{"compound": "orthorhombic boron nitride", "space_group": "Fmm2, #42", "system": "conduction electrons", "method": "r2SCAN+SOC", "Seebeck coefficient α for a doping density of 1e+18/cm³ at room temperature [uV/K]": -449, "Seebeck coefficient α for a doping density of 1e+19/cm³ at room temperature [uV/K]": -255, "Seebeck coefficient α for a doping density of 1e+20/cm³ at room temperature [uV/K]": -94, "Seebeck coefficient α for a doping density of 1e+21/cm³ at room temperature [uV/K]": -24}
{"compound": "monoclinic Bi2(SeO3)2(SeO4)", "space_group": "C2/c, #15", "system": "hole transport", "method": "HSE06+SOC", "Seebeck coefficient α for a doping density of 1e+18/cm³ at room temperature [uV/K]": 661, "Seebeck coefficient α for a doping density of 1e+19/cm³ at room temperature [uV/K]": 463, "Seebeck coefficient α for a doping density of 1e+20/cm³ at room temperature [uV/K]": 270, "Seebeck coefficient α for a doping density of 1e+21/cm³ at room temperature [uV/K]": 104}
{"compound": "hexagonal Ba7Cl2F12", "space_group": "P-6, #174", "system": "conduction electrons", "method": "r2SCAN+SOC", "Seebeck coefficient α for a doping density of 1e+18/cm³ at room temperature [uV/K]": -442, "Seebeck coefficient α for a doping density of 1e+19/cm³ at room temperature [uV/K]": -249, "Seebeck coefficient α for a doping density of 1e+20/cm³ at room temperature [uV/K]": -90}
{"compound": "tetragonal lanthanum silver oxysulfide", "space_group": "P4/nmm, #129", "system": "hole transport", "method": "r2SCAN+SOC", "Seebeck coefficient α for a doping density of 1e+18/cm³ at room temperature [uV/K]": 556, "Seebeck coefficient α for a doping density of 1e+19/cm³ at room temperature [uV/K]": 360, "Seebeck coefficient α for a doping density of 1e+20/cm³ at room temperature [uV/K]": 176, "Seebeck coefficient α for a doping density of 1e+21/cm³ at room temperature [uV/K]": 51}
{"compound": "rhombohedral BiAlF6", "space_group": "R-3, #148", "system": "conduction electrons", "method": "HSE06+SOC", "remark": "The electrons are so heavy that they may hop rather than move in bands, which the calculation assumes", "Seebeck coefficient α for a doping density of 1e+18/cm³ at room temperature [uV/K]": -775, "Seebeck coefficient α for a doping density of 1e+19/cm³ at room temperature [uV/K]": -577, "Seebeck coefficient α for a doping density of 1e+20/cm³ at room temperature [uV/K]": -379, "Seebeck coefficient α for a doping density of 1e+21/cm³ at room temperature [uV/K]": -186}
{"compound": "tetragonal Hf2ZrNi4Bi4", "space_group": "I-42m, #121", "system": "hole transport", "method": "r2SCAN+SOC", "remark": "The undoped crystal's own electrons and holes change the coefficient by 10 μV/K or more up to 10¹⁸ per cm³ at 600 K and up to 10²⁰ at 900 K, and the second set's often at heavier doping and lower temperature too. Those values, of which some even have their sign reversed, hang on the gap, and on giving electrons and holes the same relaxation time. HSE06 gives these bands a gap of 0.63 eV", "Seebeck coefficient α for a doping density of 1e+18/cm³ at room temperature [uV/K]": 561, "Seebeck coefficient α for a doping density of 1e+19/cm³ at room temperature [uV/K]": 364, "Seebeck coefficient α for a doping density of 1e+20/cm³ at room temperature [uV/K]": 183, "Seebeck coefficient α for a doping density of 1e+21/cm³ at room temperature [uV/K]": 69}
{"compound": "B2 ScRh", "space_group": "Pm-3m", "system": "electrons", "method": "r2SCAN+SOC", "remark": "The undoped crystal's own electrons and holes change the coefficient by 10 μV/K or more up to 10²¹ per cm³ at 300 K, up to 10²¹ at 600 K and up to 10²¹ at 900 K, and the second set's often at heavier doping and lower temperature too. Those values hang on the overlap, and on giving electrons and holes the same relaxation time", "Seebeck coefficient α for a doping density of 1e+18/cm³ at room temperature [uV/K]": -2, "Seebeck coefficient α for a doping density of 1e+19/cm³ at room temperature [uV/K]": -2, "Seebeck coefficient α for a doping density of 1e+20/cm³ at room temperature [uV/K]": -3, "Seebeck coefficient α for a doping density of 1e+21/cm³ at room temperature [uV/K]": -4}
{"compound": "monoclinic lanthanum orthoantimonate", "space_group": "P2_1/c, #14", "system": "hole transport", "method": "r2SCAN+SOC", "Seebeck coefficient α for a doping density of 1e+18/cm³ at room temperature [uV/K]": 617, "Seebeck coefficient α for a doping density of 1e+19/cm³ at room temperature [uV/K]": 421, "Seebeck coefficient α for a doping density of 1e+20/cm³ at room temperature [uV/K]": 241, "Seebeck coefficient α for a doping density of 1e+21/cm³ at room temperature [uV/K]": 123}
{"compound": "trigonal SrCd2Sb2", "space_group": "P-3m1, #164", "system": "conduction electrons", "method": "r2SCAN+SOC", "remark": "The undoped crystal's own electrons and holes change the coefficient by 10 μV/K or more up to 10¹⁹ per cm³ at 600 K and up to 10¹⁹ at 900 K, and the second set's often at heavier doping and lower temperature too. Those values hang on the gap, and on giving electrons and holes the same relaxation time. r2SCAN usually makes a gap too narrow. HSE06 gives these bands a gap of 0.40 eV", "Seebeck coefficient α for a doping density of 1e+18/cm³ at room temperature [uV/K]": -347, "Seebeck coefficient α for a doping density of 1e+19/cm³ at room temperature [uV/K]": -173, "Seebeck coefficient α for a doping density of 1e+20/cm³ at room temperature [uV/K]": -39}
{"compound": "rhombohedral Bi2ZnPdO6", "space_group": "R3, #146", "system": "hole transport", "method": "r2SCAN+SOC", "remark": "The undoped crystal's own electrons and holes change the coefficient by 10 μV/K or more up to 10¹⁸ per cm³ at 600 K and up to 10¹⁹ at 900 K, and the second set's often at heavier doping and lower temperature too. Those values, of which some even have their sign reversed, hang on the gap, and on giving electrons and holes the same relaxation time. r2SCAN usually makes a gap too narrow. HSE06 gives these bands a gap of 1.74 eV", "Seebeck coefficient α for a doping density of 1e+18/cm³ at room temperature [uV/K]": 720, "Seebeck coefficient α for a doping density of 1e+19/cm³ at room temperature [uV/K]": 523, "Seebeck coefficient α for a doping density of 1e+20/cm³ at room temperature [uV/K]": 330, "Seebeck coefficient α for a doping density of 1e+21/cm³ at room temperature [uV/K]": 160}
{"compound": "orthorhombic In5As3S3", "space_group": "Pmm2, #25", "system": "conduction electrons", "method": "HSE06+SOC", "Seebeck coefficient α for a doping density of 1e+18/cm³ at room temperature [uV/K]": -228, "Seebeck coefficient α for a doping density of 1e+19/cm³ at room temperature [uV/K]": -80, "Seebeck coefficient α for a doping density of 1e+20/cm³ at room temperature [uV/K]": -23}
{"compound": "Cu2MoS4", "space_group": "P-42m", "system": "electrons", "method": "HSE06+SOC", "Seebeck coefficient α for a doping density of 1e+18/cm³ at room temperature [uV/K]": -580, "Seebeck coefficient α for a doping density of 1e+19/cm³ at room temperature [uV/K]": -383, "Seebeck coefficient α for a doping density of 1e+20/cm³ at room temperature [uV/K]": -197, "Seebeck coefficient α for a doping density of 1e+21/cm³ at room temperature [uV/K]": -83}